r2SCAN+rVV10 predicts that monolayer MoSSe (S side down) on Mg(10-10) has an unrelaxed work of separation W_sep of 0.714 J/m2, an interlayer spacing at the contact of 2.42 angstrom, a work function Φ of the contact of 3.74 eV and a sheet-induced vacuum level shift of 0.283 eV. r2SCAN+rVV10 predicts that Mg3In2Se6 (space group R3) has a phonon contribution to the Helmholtz free energy (T = 50 K) of 30 meV per atom, a phonon contribution to the Helmholtz free energy (T = 100 K) of 25 meV per atom, a phonon contribution to the Helmholtz free energy (T = 200 K) of 3 meV per atom, a phonon contribution to the Helmholtz free energy (T = 298 K) of -30 meV per atom, a phonon contribution to the Helmholtz free energy (T = 600 K) of -173 meV per atom and a phonon contribution to the Helmholtz free energy (T = 1000 K) of -422 meV per atom. r2SCAN+rVV10 predicts that Ba4SiAs4 (space group P-43n) (at 300 K) has a heat-carrier mean free path (median) of 71 nm, a median group velocity of heat-carrying phonons of 1.9 km/s and a median heat-carrier lifetime of 28 ps. r2SCAN with independent particles and HSE06's gap, at long wavelengths gives Ba2Bi2O2Te3 (space group C2/m) (gap: HSE06, wavelength: 1550, thickness: 500) a n(0) (IPA) of 3.26 and a long-wavelength birefringence in the independent-particle approximation of 1.259. r2SCAN predicts that TiMnP (space group P-62m) has a total magnetic moment per atom of 0.2 μ_B/atom. r2SCAN predicts that La5Cu4Ag (space group P4/mmm) has an orbital-resolved DOS at EF for La 5d (eV⁻¹ per La atom) of 0.96, an orbital-resolved DOS at EF for La 4f (eV⁻¹ per La atom) of 0.12, an orbital-resolved DOS at EF for Cu 3d (eV⁻¹ per Cu atom) of 0.11 and an orbital-resolved DOS at EF for Ag 4d (eV⁻¹ per Ag atom) of 0.063. r2SCAN, for the best-conducting or the mean polarisation predicts that Li3Y13O10N6 (space group R-3m) has a ħω_p of the lowest plasmon (most conductive polarisation or polarisation average) of 1.95 eV. r2SCAN+rVV10 gives CsYPuBr6 (space group P-31c) a ΔE to next VB (same spin) of 0.00 eV. r2SCAN predicts that AgFeCr4Se8 (space group F-43m) (at 300 K) has a third-order force as a percentage of the second-order force for classical thermal displacements of 18, a percentage contribution of four-phonon processes to the scattering of heat-carrying phonons of 7 and a percentage contribution of tunneling to thermal conductivity of 3. r2SCAN+rVV10 gives Ag (111) [Fm-3m] grown on MnS (100) [Fm-3m] a shortest interatomic distance across the interface of 2.77 angstrom and an interfacial dipole energy of 0.58 eV. r2SCANh predicts that Fr2MoAgI6 (space group Fm-3m) has a calculated VBM–CBM gap of 1.6 eV. r2SCAN predicts that BiMgO3 (space group R3) (at 600 K) has a frequency at which the normalised accumulated lattice thermal conductivity for 100 nm crystallites reaches 50% of 50 cm-1 and a frequency at which the normalised accumulated lattice thermal conductivity for 100 nm crystallites reaches 90% of 223 cm-1. r2SCAN gives BaAgGe (space group Imm2) a volume-specific absorption cross-section σ_abs/V of a small sphere in H₂O (400–700 nm) of 13 μm²/μm³ and a volume-specific absorption cross-section σ_abs/V of a small sphere in H₂O (700–1350 nm) of 3.6 μm²/μm³. r2SCAN predicts that Sr2RuGa3 (space group P63/mmc) has a second-order elastic constant C11 of 80.8 GPa, a second-order elastic constant C12 of 23.2 GPa, a second-order elastic constant C13 of 43.9 GPa, a second-order elastic constant C33 of 160 GPa and a second-order elastic constant C44 of 46.6 GPa. r2SCAN+U gives the (100) surface of SrCrP2O7 (space group P21/c) (ending in Sr over O) a mean of the two principal surface stresses (tension positive) of -0.6 N/m. r2SCAN predicts that L12 Pt3Cd (on the lattice of Pt3Ag) (remark: doubtful) has a mean Fermi velocity ⟨vF⟩ of 4.273 10⁵ m/s. r2SCAN gives Lu2Si2O7 (lutetium disilicate) (space group P43212) a one-dimensional r.m.s. amplitude of vibration of lutetium atoms at 0 K of 0.029 angstrom, a one-dimensional r.m.s. amplitude of vibration of silicon atoms at 0 K of 0.039 angstrom and a one-dimensional r.m.s. amplitude of vibration of oxygen atoms at 0 K of 0.054 angstrom. r2SCAN+rVV10 predicts that C10H8Hg2N6S4 (space group C2/c) has a ρ of 2.97 g/cm^3. r2SCAN gives Fe8Rh3Pd (space group P4/nmm) a calculated VBM–CBM gap of 0.0 eV. r2SCAN gives Rh3Pt2Ga3 (space group Immm) a formation energy of -0.6 eV/atom. HSE06 predicts that quartz (silicon(IV) oxide) (space group P3221) (+3.6% shear strain between [11-20] and [0001]) has an avg. NN distance rNN of 1.608 angstrom, a shortest O–neighbor distance in the first coordination shell of 1.603 angstrom and a first-shell O bond distance (max.) of 1.617 angstrom. HISS gives Sc2Co9Ga (space group P4/mmm) a calculated VBM–CBM gap of 0.0 eV. r2SCAN predicts that Zr5Fe2Pt (space group I4/mcm) has a n(Zr 4d) per atom summed over filled states of 3.1, a centroid of the occupied Zr 4d PDOS (EF = 0) of -1.89 eV, a n(Fe 3d) per atom summed over filled states of 6.8, a centroid of the occupied Fe 3d PDOS (EF = 0) of -2.40 eV, a n(Pt 5d) per atom summed over filled states of 8.8 and a centroid of the occupied Pt 5d PDOS (EF = 0) of -3.95 eV. r2SCAN+rVV10 with HSE06 band edges gives S on Ge's site in Rb2GeS3 (space group C2/m) an E(-2/-1) - E_VBM of 2.62 eV and an E_CBM - E(-2/-1) of 0.77 eV.